Computed values

Crystal  Symmetry  Theory  Remark  Result
CaCd12F17Te8Tl7  Imm2  r2SCAN+rVV10  -  unit cell volume (90 atoms) 2068 Å³
Ir3Mn  Pm-3m  DFT (r2SCAN)  -  unit cell volume (4 atoms) 55.72 Å³
Al2CuNi  P3m1  EAM (force field)  doubtful: it relaxed to a cell whose proportions differ from the given one's by over 8%  unit cell volume 56.34 Å³; number of formula units Z 1
AgO3W  Pm-3m  DFT (r2SCAN)  -  unit cell volume (Z = 1) 59.15 Å³